Compound, Symmetry, Case, Theory, Remark, Result, observed
LuNiGe₂, No. 63, -, r²SCAN, -, C11 151 GPa; C12 86.8 GPa; C13 77.5 GPa; C22 169 GPa; C23 125 GPa; C33 143 GPa, -
ZrPt3 on AlAs(110), -, -, r²SCAN, -, interfacial energy 0.70 J m-2, -
B₅Bi₂As₂Sb, No. 160, "+2% biaxial strain in the (0001) plane, other dimensions held", GGA-PBEsol, -, wavenumber of the lowest-lying optical phonon at the Brillouin zone centre (negative if imaginary) 49.57 cm^-1, -
KI, No. 225, -, PBE0, "of the electrons alone, at long wavelengths", n 1.63; optical anisotropy Δn 0.000, "refractive index = 1.6731 (at 546 nm, 293 K)"
WInO₄(010), No. 65, 7.0 Å film, GGA-PBEsol, -, work function φ 4.7 eV, -
Co₁₃Rh₃, No. 187, -, r²SCAN, -, partial DOS of Co 3d states at EF per eV and Co atom 0.65; partial DOS of Rh 4d states at EF per eV and Rh atom 0.40, -
Al₃Ga₂PAs₄, No. 44, at 2 GPa, PBEsol+D3, -, theoretical Eg 1.3 eV, -
GaAl2Te3, C2/m, -, r2SCAN+rVV10 and r2SCAN, -, wavenumber ν̃ of the most intense IR line 260 cm^-1; integrated intensity of the strongest infrared absorption band 341 km/mol; total infrared intensity 981 km/mol; max. polar LO freq. 373 cm^-1, -